Computed values

compound	symmetry	case	functional	remark	result
LuN2Sc	R-3m	-	ensemble Monte Carlo (on r2SCAN's valleys corrected by HSE06)	with imaginary phonons left out	electron drift mobility in the field direction from Monte Carlo simulation 1100 cm²/(V s); average carrier energy for electrons under a 100 kV/cm applied field 0.112 eV; average electron transit velocity for the first 50 nm traveled in a 100 kV/cm field 2.01 10⁷ cm/s; electron drift velocity at 100 kV/cm 2.22 10⁷ cm/s
As3Be2Li3Zn	P3m1	bands: hse06, direction: fastest, kelvin: 300, field: 100, length: 50	ensemble Monte Carlo (on r2SCAN's valleys corrected by HSE06)	-	electron drift mobility in the field direction from Monte Carlo simulation 410 cm²/(V s)